Crystal; Case; Functional; Remark; Result
Ca2In/InGaAs2(001) Schottky junction; -; r2SCAN with HSE06 band edges; this method failed its lab check; "electron barrier -0.62 eV; hole barrier 1.14 eV"
olivine-type Ca2GeO4(010) covered by fcc Pd(100); -; r2SCAN+rVV10 with HSE06 band edges; this method failed a lab check: a barrier's change between two metals on one substrate; "electron barrier 1.96 eV; hole barrier 3.49 eV"
rhombohedral TlErS2(0001) covered by fcc Ag(111); -; r2SCAN+rVV10 with HSE06 band edges; "this method failed a lab check: a barrier's change between two metals on one substrate; 4f levels left out"; "electron barrier 1.04 eV; hole barrier 0.769 eV"
cubic ScAuSn(110) covered by orthorhombic Ru5Si3(110); -; r2SCAN+rVV10 with HSE06 band edges; this method failed a lab check: a barrier's change between two metals on one substrate; "electron barrier 0.26 eV; hole barrier -0.10 eV"
Cr3Ge/O-terminated diamond(111) Schottky junction; -; r2SCAN with HSE06 band edges; this method failed its lab check; "electron barrier 2.71 eV; hole barrier 2.59 eV"
1L WS2 contacted by Rh(111); -; r2SCAN+rVV10 with HSE06 band edges; this method failed a lab check: a barrier's change between two contacts, against spectra; "electron barrier 0.949 eV; hole barrier 1.12 eV"
P-31m Ta2N(0001) on P63/m LaBr3(10-10); -; r2SCAN+rVV10 with HSE06 band edges; this method failed a lab check: a barrier's change between two metals on one substrate; "electron barrier 1.53 eV; hole barrier 2.87 eV"
film of Ge0.8Sc0.2O1.9 on 4H-SiC; -; r2SCAN with hybrid band edges; "a learned potential made the glass; this method failed a lab check: barrier for electrons"; electron barrier -0.097 eV
rhombohedral Ba3W2O9(11-23) covered by CsCl-type PrHg(110); -; r2SCAN+rVV10 with HSE06 band edges; "this method failed a lab check: a barrier's change between two metals on one substrate; 4f levels left out"; "electron barrier 0.44 eV; hole barrier 4.49 eV"
bismuth replacing silicon at the interface between NiSi2(001) and Si(001); 1.69×10¹⁴ atoms/cm²; DFT-r2SCAN; "the Fermi level reaches a band edge; an idealized interface; this method failed its lab check"; "electron barrier -0.03 eV; hole barrier 0.81 eV"
tetragonal Tb2O2Te(103) covered by fcc Ag(111); -; r2SCAN+rVV10 with HSE06 band edges; "this method failed a lab check: a barrier's change between two metals on one substrate; 4f levels left out"; "electron barrier 0.726 eV; hole barrier 1.04 eV"
film of B2Hf2O7 on GaN; -; r2SCAN with hybrid band edges; "a learned potential made the glass; this method failed a lab check: barrier for electrons"; electron barrier 2.79 eV
rhombohedral RbSmSe2(0001) covered by orthorhombic Hf3AlN(001); -; r2SCAN+rVV10 with HSE06 band edges; "this method failed a lab check: a barrier's change between two metals on one substrate; 4f levels left out"; "electron barrier 2.46 eV; hole barrier 0.0478 eV"
CoSn2/6H-SiC(000-1) Schottky junction; -; r2SCAN with HSE06 band edges; this method failed its lab check; "electron barrier 1.40 eV; hole barrier 1.51 eV"
Cu(001) on top of K2NiF4-type Sr2TiO4(001); -; r2SCAN+rVV10 with HSE06 band edges; -; electron barrier 0.425 eV
HfB2/InAlP2(110) Schottky junction; -; r2SCAN with HSE06 band edges; "this method failed a lab check: a barrier's change between two contacts on one III–V crystal; this method failed a lab check: a barrier's change between two nitrides or other such compounds on Si or Ge"; "electron barrier 0.856 eV; hole barrier 1.38 eV"